Simulation summary

Task: estimate the r2SCAN+U result for monoclinic Y₂NiGeO₆ [P2₁/c].
Answer: bulk over shear modulus 2.13, longitudinal sound speed 7.15 km/s, transverse sound speed 3.84 km/s, mean sound speed 4.29 km/s, Debye temperature 576 K and minimum lattice thermal conductivity 1.7 W/(m K)

Q: What does r2SCAN give for trigonal CsLu(SeO₄)₂ [P3̄]?
A: The bulk over shear modulus is 1.16, the longitudinal sound speed is 2.81 km/s, the transverse sound speed is 1.78 km/s, the mean sound speed is 1.96 km/s, the Debye temperature is 220 K and the minimum lattice thermal conductivity is 0.50 W/(m K).

Q: What does r2SCAN give for monoclinic SnW₂O₈ [P2/c]?
A: The bulk over shear modulus is 1.98, the longitudinal sound speed is 5.12 km/s, the transverse sound speed is 2.82 km/s, the mean sound speed is 3.14 km/s, the Debye temperature is 405 K and the minimum lattice thermal conductivity is 1.1 W/(m K).

Task: estimate the r2SCAN+rVV10 result for triclinic C₉H₁₄N₂O₂S₂ [P1̄].
Answer: bulk over shear modulus 2.97, longitudinal sound speed 3.37 km/s, transverse sound speed 1.63 km/s, mean sound speed 1.83 km/s, Debye temperature 256 K and minimum lattice thermal conductivity 0.82 W/(m K)

Q: What does r2SCAN give for tetragonal Mg₂TiO₄?
A: The bulk over shear modulus is 2.03, the longitudinal sound speed is 8.64 km/s, the transverse sound speed is 4.71 km/s, the mean sound speed is 5.25 km/s, the Debye temperature is 710 K and the minimum lattice thermal conductivity is 2.1 W/(m K).
Experimentally, Mg2TiO4 (spinel, Fd-3m) has a longitudinal speed of sound of 8.48 km/s (polycrystal) and a transverse speed of sound of 4.67 km/s (polycrystal).

Task: estimate the r2SCAN result for BaAgCuS2 [Cmme].
Answer: bulk over shear modulus 3.30, longitudinal sound speed 3.73 km/s, transverse sound speed 1.73 km/s, mean sound speed 1.95 km/s, Debye temperature 207 K and minimum lattice thermal conductivity 0.51 W/(m K)

Q: What does r2SCAN give for trigonal Ti₂Co₄Ga₃ [P3̄m1] (remark: metallic, and in good metals electrons carry most of the heat)?
A: The bulk over shear modulus is 2.40, the longitudinal sound speed is 5.59 km/s, the transverse sound speed is 2.90 km/s, the mean sound speed is 3.24 km/s, the Debye temperature is 412 K and the minimum lattice thermal conductivity is 1.2 W/(m K).

Q: What does r2SCAN give for tetragonal Zr₄CoAu [P4/mcc] (remark: metallic, and in good metals electrons carry most of the heat)?
A: The bulk over shear modulus is 4.83, the longitudinal sound speed is 4.25 km/s, the transverse sound speed is 1.71 km/s, the mean sound speed is 1.94 km/s, the Debye temperature is 213 K and the minimum lattice thermal conductivity is 0.58 W/(m K).

Task: estimate the r2SCAN result for monoclinic Cu₂MnSnSe₃S [Cm].
Answer: bulk over shear modulus 2.79, longitudinal sound speed 4.24 km/s, transverse sound speed 2.09 km/s, mean sound speed 2.35 km/s, Debye temperature 246 K and minimum lattice thermal conductivity 0.58 W/(m K)

Task: estimate the r2SCAN result for hexagonal RbLiSeO₄ [P6₃].
Answer: bulk over shear modulus 2.07, longitudinal sound speed 4.08 km/s, transverse sound speed 2.21 km/s, mean sound speed 2.47 km/s, Debye temperature 288 K and minimum lattice thermal conductivity 0.73 W/(m K)

Q: What does r2SCAN give for orthorhombic Ca₂PtO₄ [Cmmm]?
A: The bulk over shear modulus is 1.96, the longitudinal sound speed is 5.66 km/s, the transverse sound speed is 3.12 km/s, the mean sound speed is 3.48 km/s, the Debye temperature is 426 K and the minimum lattice thermal conductivity is 1.1 W/(m K).

Q: What does r2SCAN give for Zr4GaGe3 [Pm] (remark: metallic, and in good metals electrons carry most of the heat)?
A: The bulk over shear modulus is 1.73, the longitudinal sound speed is 5.68 km/s, the transverse sound speed is 3.25 km/s, the mean sound speed is 3.61 km/s, the Debye temperature is 403 K and the minimum lattice thermal conductivity is 0.95 W/(m K).

Task: estimate the r2SCAN+rVV10 result for CsHTe [Amm2].
Answer: bulk over shear modulus 2.15, longitudinal sound speed 2.28 km/s, transverse sound speed 1.22 km/s, mean sound speed 1.36 km/s, Debye temperature 124 K and minimum lattice thermal conductivity 0.25 W/(m K)

Q: What does r2SCAN give for orthorhombic Sr₂CuZnGa₂ [Ibam] (remark: metallic, and in good metals electrons carry most of the heat)?
A: The bulk over shear modulus is 1.65, the longitudinal sound speed is 3.79 km/s, the transverse sound speed is 2.20 km/s, the mean sound speed is 2.44 km/s, the Debye temperature is 252 K and the minimum lattice thermal conductivity is 0.55 W/(m K).

Q: What does r2SCAN give for rhombohedral Sr₃Rh₇Cu₂ [R3̄m] (remark: metallic, and in good metals electrons carry most of the heat)?
A: The bulk over shear modulus is 2.65, the longitudinal sound speed is 4.68 km/s, the transverse sound speed is 2.35 km/s, the mean sound speed is 2.63 km/s, the Debye temperature is 300 K and the minimum lattice thermal conductivity is 0.76 W/(m K).

Q: What does r2SCAN give for tetragonal Ti₂GaAl [P4/mmm] (remark: metallic, and in good metals electrons carry most of the heat)?
A: The bulk over shear modulus is 1.58, the longitudinal sound speed is 6.74 km/s, the transverse sound speed is 3.95 km/s, the mean sound speed is 4.38 km/s, the Debye temperature is 520 K and the minimum lattice thermal conductivity is 1.3 W/(m K).

Q: What does r2SCAN give for LaNiZn [C2/m] (remark: metallic, and in good metals electrons carry most of the heat)?
A: The bulk over shear modulus is 3.66, the longitudinal sound speed is 3.61 km/s, the transverse sound speed is 1.62 km/s, the mean sound speed is 1.82 km/s, the Debye temperature is 200 K and the minimum lattice thermal conductivity is 0.52 W/(m K).

Task: estimate the r2SCAN result for orthorhombic Ir₂PdZn₈ [Immm] (remark: metallic, and in good metals electrons carry most of the heat).
Answer: bulk over shear modulus 4.21, longitudinal sound speed 4.15 km/s, transverse sound speed 1.76 km/s, mean sound speed 1.99 km/s, Debye temperature 244 K and minimum lattice thermal conductivity 0.72 W/(m K)

Q: What does r2SCAN give for Ho3CuSnS7 [P63]?
A: The bulk over shear modulus is 2.11, the longitudinal sound speed is 4.28 km/s, the transverse sound speed is 2.31 km/s, the mean sound speed is 2.57 km/s, the Debye temperature is 278 K and the minimum lattice thermal conductivity is 0.65 W/(m K).

Task: estimate the r2SCAN result for InIrO4 [P21/c].
Answer: bulk over shear modulus 2.42, longitudinal sound speed 6.04 km/s, transverse sound speed 3.12 km/s, mean sound speed 3.49 km/s, Debye temperature 457 K and minimum lattice thermal conductivity 1.3 W/(m K)

Q: What does r2SCAN give for orthorhombic Ta₃NbMn₄ [Pmmm] (remark: metallic, and in good metals electrons carry most of the heat)?
A: The bulk over shear modulus is 2.02, the longitudinal sound speed is 5.73 km/s, the transverse sound speed is 3.13 km/s, the mean sound speed is 3.49 km/s, the Debye temperature is 430 K and the minimum lattice thermal conductivity is 1.1 W/(m K).

Task: estimate the r2SCAN+rVV10 result for trigonal Ba₃Au₂Zn₂As₄ [P3̄m1].
Answer: bulk over shear modulus 1.76, longitudinal sound speed 3.83 km/s, transverse sound speed 2.18 km/s, mean sound speed 2.42 km/s, Debye temperature 244 K and minimum lattice thermal conductivity 0.52 W/(m K)

Q: What does r2SCAN give for Ni4RhPt [P4/mmm] (remark: metallic, and in good metals electrons carry most of the heat)?
A: The bulk over shear modulus is 2.23, the longitudinal sound speed is 5.45 km/s, the transverse sound speed is 2.89 km/s, the mean sound speed is 3.23 km/s, the Debye temperature is 418 K and the minimum lattice thermal conductivity is 1.2 W/(m K).

Task: estimate the r2SCAN+U result for rhombohedral MnZr₄(PO₄)₆ [R3̄].
Answer: bulk over shear modulus 2.19, longitudinal sound speed 7.00 km/s, transverse sound speed 3.73 km/s, mean sound speed 4.17 km/s, Debye temperature 512 K and minimum lattice thermal conductivity 1.4 W/(m K)

Task: estimate the r2SCAN result for ScZrPtCu [F-43m] (remark: metallic, and in good metals electrons carry most of the heat).
Answer: bulk over shear modulus 3.89, longitudinal sound speed 4.45 km/s, transverse sound speed 1.95 km/s, mean sound speed 2.20 km/s, Debye temperature 251 K and minimum lattice thermal conductivity 0.68 W/(m K)

Q: What does r2SCAN give for rhombohedral Y₂ZrNi₉ [R3̄m] (remark: metallic, and in good metals electrons carry most of the heat)?
A: The bulk over shear modulus is 2.39, the longitudinal sound speed is 5.47 km/s, the transverse sound speed is 2.84 km/s, the mean sound speed is 3.18 km/s, the Debye temperature is 395 K and the minimum lattice thermal conductivity is 1.1 W/(m K).

Q: What does r2SCAN+rVV10 give for monoclinic C₁₂H₆N₂O₂S₂ [P2₁/c]?
A: The bulk over shear modulus is 2.17, the longitudinal sound speed is 4.03 km/s, the transverse sound speed is 2.15 km/s, the mean sound speed is 2.40 km/s, the Debye temperature is 321 K and the minimum lattice thermal conductivity is 0.93 W/(m K).

Q: What does r2SCAN give for La6InSi2 [Immm] (remark: metallic, and in good metals electrons carry most of the heat)?
A: The bulk over shear modulus is 2.00, the longitudinal sound speed is 3.43 km/s, the transverse sound speed is 1.88 km/s, the mean sound speed is 2.10 km/s, the Debye temperature is 198 K and the minimum lattice thermal conductivity is 0.40 W/(m K).

Q: What does r2SCAN give for Pt4Cu3Ga [I4/mmm] (remark: metallic, and in good metals electrons carry most of the heat)?
A: The bulk over shear modulus is 3.29, the longitudinal sound speed is 4.36 km/s, the transverse sound speed is 2.03 km/s, the mean sound speed is 2.28 km/s, the Debye temperature is 284 K and the minimum lattice thermal conductivity is 0.82 W/(m K).

Task: estimate the r2SCAN result for Hf4ZrN4 [I4/m] (remark: metallic, and in good metals electrons carry most of the heat).
Answer: bulk over shear modulus 1.86, longitudinal sound speed 5.78 km/s, transverse sound speed 3.23 km/s, mean sound speed 3.60 km/s, Debye temperature 455 K and minimum lattice thermal conductivity 1.2 W/(m K)

Q: What does r2SCAN give for hexagonal Ti₆Sn₂S [P6̄2m] (remark: metallic, and in good metals electrons carry most of the heat)?
A: The bulk over shear modulus is 2.18, the longitudinal sound speed is 5.89 km/s, the transverse sound speed is 3.14 km/s, the mean sound speed is 3.51 km/s, the Debye temperature is 405 K and the minimum lattice thermal conductivity is 1.0 W/(m K).

Task: estimate the r2SCAN result for orthorhombic ZrCoAu [Cmcm] (remark: metallic, and in good metals electrons carry most of the heat).
Answer: bulk over shear modulus 2.61, longitudinal sound speed 4.46 km/s, transverse sound speed 2.25 km/s, mean sound speed 2.52 km/s, Debye temperature 293 K and minimum lattice thermal conductivity 0.76 W/(m K)